First-principles data

formula & case & functional & remark & result \\
\hline
HfW2 on AlGaSb2(110) & - & r2SCAN with HSE06 band edges & this method failed its lab check & n-SBH 0.36 eV; p-SBH 0.49 eV \\
NbAs$_{2}$(001) on a rhombohedral MoS$_{2}$(0001) substrate & - & r2SCAN+rVV10 with HSE06 band edges & this method failed a lab check: a barrier's change between two metals on one substrate & n-SBH 0.474 eV; p-SBH 0.936 eV \\
PdAs$_{2}$/3C-SiC(001) & - & r2SCAN with HSE06 band edges & this method failed its lab check & n-SBH 0.72 eV; p-SBH 1.50 eV \\
Fd-3m NdPt2(100) on I-42m Cu2ZnGeS4(001) & - & r2SCAN+rVV10 with HSE06 band edges & this method failed a lab check: a barrier's change between two metals on one substrate; 4f levels left out & n-SBH 0.333 eV; p-SBH 1.33 eV \\
Sn(100) on a ZnSe(110) substrate & - & r2SCAN+rVV10 with HSE06 band edges & this method failed a lab check: a barrier's change between two metals on one substrate & n-SBH 1.01 eV; p-SBH 1.33 eV \\
zircon-structured YVO$_{4}$(110)–Ni(111) interface & - & r2SCAN+rVV10 with HSE06 band edges & - & n-SBH 0.442 eV \\
La$_{5}$Si$_{3}$/Si(111), with Zr segregation & - & r2SCAN with HSE06 band edges & this method failed its lab check & n-SBH 0.31 eV; p-SBH 0.81 eV \\
1L ZrS$_{3}$/CuZn(110) & - & r2SCAN+rVV10 with HSE06 band edges & this method failed a lab check: a barrier's change between two contacts, against spectra & n-SBH 0.036 eV; p-SBH 1.988 eV \\
Pm-3m ScAl3(111) on P63/mmc WS2(0001) & - & r2SCAN+rVV10 with HSE06 band edges & this method failed a lab check: a barrier's change between two metals on one substrate & n-SBH 0.36 eV; p-SBH 1.15 eV \\
Y$_{2}$In/c-BN(110) & - & r2SCAN with HSE06 band edges & this method failed its lab check & n-SBH 3.11 eV; p-SBH 2.67 eV \\
Nb$_{2}$Se(100) on a LaInO$_{3}$(100) substrate & - & r2SCAN+rVV10 with HSE06 band edges & this method failed a lab check: a barrier's change between two metals on one substrate & n-SBH 1.11 eV; p-SBH 3.24 eV \\
NiSi$_{2}$(111) contact to Si(111) in the type-A epitaxial orientation, with selenium substituted for silicon at the interface & 1.95·10¹⁴ at./cm² & r2SCAN & a lone dopant may differ; an idealized interface; this method failed its lab check & electron barrier height 0.24 eV; valence-band Schottky barrier 0.54 eV \\
ZrCr$_{2}$/AlGaN$_{2}$(000-1) & - & r2SCAN with HSE06 band edges & this method failed its lab check & n-SBH 1.51 eV; p-SBH 2.68 eV \\
Lu/AlAs(001) & - & r2SCAN with HSE06 band edges & this method failed a lab check: a barrier's change between two contacts on one III–V crystal; this method failed a lab check: a barrier's change between two nitrides or other such compounds on Si or Ge & n-SBH 0.33 eV; p-SBH 1.66 eV \\
film of Si$_{0.6}$B$_{0.4}$O$_{1.8}$ on GaN & - & r2SCAN with hybrid band edges & a learned potential made the glass; this method failed a lab check: barrier for electrons & ΔE$_{c}$ (Si$_{0.6}$B$_{0.4}$O$_{1.8}$ relative to GaN) 4.732 eV \\
YPt$_{3}$(111) on a MoSe$_{2}$(0001) substrate & - & r2SCAN+rVV10 with HSE06 band edges & this method failed a lab check: a barrier's change between two metals on one substrate & n-SBH 0.491 eV; p-SBH 0.911 eV \\
TiRu(100) on a La$_{2}$SiO$_{5}$(010) substrate & - & r2SCAN+rVV10 with HSE06 band edges & this method failed a lab check: a barrier's change between two metals on one substrate & n-SBH 1.12 eV; p-SBH 5.12 eV \\
film of LaTaO$_{4}$ on Si & - & r2SCAN with hybrid band edges & a learned potential made the glass; this method failed its lab check & ΔE$_{c}$ (LaTaO$_{4}$ relative to Si) 1.59 eV; ΔE$_{v}$ (Si relative to LaTaO$_{4}$) 3.091 eV \\
Zr$_{5}$Ge$_{3}$(10-10) on an YPtSb(110) substrate & - & r2SCAN+rVV10 with HSE06 band edges & this method failed a lab check: a barrier's change between two metals on one substrate & n-SBH 0.755 eV; p-SBH -0.112 eV \\
Nb$_{2}$AlC(0001) on a BaWO$_{4}$(101) substrate & - & r2SCAN+rVV10 with HSE06 band edges & this method failed a lab check: a barrier's change between two metals on one substrate & n-SBH 1.10 eV; p-SBH 5.12 eV \\
La$_{2}$Ni$_{3}$/Ga$_{2}$AsSb(001) & - & r2SCAN with HSE06 band edges & this method failed its lab check & n-SBH -0.19 eV; p-SBH 0.60 eV \\
IrO$_{2}$(110) on a FeSi(100) substrate & - & r2SCAN+rVV10 with HSE06 band edges & this method failed a lab check: a barrier's change between two metals on one substrate & n-SBH 0.795 eV; p-SBH 0.660 eV \\
WC/Si(111) & - & r2SCAN with HSE06 band edges & this method failed its lab check & n-SBH 0.75 eV; p-SBH 0.37 eV \\
HfSiS(001) on a MgTe$_{2}$(100) substrate & - & r2SCAN+rVV10 with HSE06 band edges & this method failed a lab check: a barrier's change between two metals on one substrate & n-SBH 0.63 eV; p-SBH 1.11 eV \\
I41/amd Mo2N(001) on Pnma SrZrO3(010) & - & r2SCAN+rVV10 with HSE06 band edges & this method failed a lab check: a barrier's change between two metals on one substrate & n-SBH 1.43 eV; p-SBH 3.87 eV \\
TiSi$_{2}$(010) (Fddd) on a CaMg$_{2}$As$_{2}$(10-11) substrate, coincidence cell 2 & - & r2SCAN+rVV10 with HSE06 band edges & this method failed a lab check: a barrier's change between two metals on one substrate & n-SBH 0.797 eV; p-SBH 1.05 eV \\
NiSb(10-10) on a ScAl$_{3}$N$_{4}$(010) [wurtzite (11-20)] substrate & - & r2SCAN+rVV10 with HSE06 band edges & this method failed a lab check: a barrier's change between two metals on one substrate & n-SBH 2.70 eV; p-SBH 2.34 eV \\
Nb(100) on a KO(010) substrate, coincidence cell 4 & - & r2SCAN+rVV10 with HSE06 band edges & this method failed a lab check: a barrier's change between two metals on one substrate & n-SBH 2.07 eV; p-SBH 2.17 eV \\
PrH$_{2}$(110) on a GaBO$_{3}$(10-14) substrate & - & r2SCAN+rVV10 with HSE06 band edges & this method failed a lab check: a barrier's change between two metals on one substrate; 4f levels left out & n-SBH 1.45 eV; p-SBH 4.86 eV \\
WC/SiGe(110) & - & r2SCAN with HSE06 band edges & this method failed its lab check & n-SBH 0.72 eV; p-SBH 0.31 eV \\
Rh$_{2}$Ge/AlGaN$_{2}$(000-1) & - & r2SCAN with HSE06 band edges & this method failed its lab check & n-SBH 2.54 eV; p-SBH 1.64 eV \\
hexagonal C(0001) on a RbH(100) substrate & - & r2SCAN+rVV10 with HSE06 band edges & this method failed a lab check: a barrier's change between two metals on one substrate & n-SBH 3.38 eV; p-SBH 0.52 eV \\